Simulation summary

We ran HSE06 on AlB3P4 in R3m, No. 160 and found that its unit cell volume (hexagonal axes) is 325.8 Å³, its number of atoms in the cell is 24 and its volume per atom is 13.58 Å³.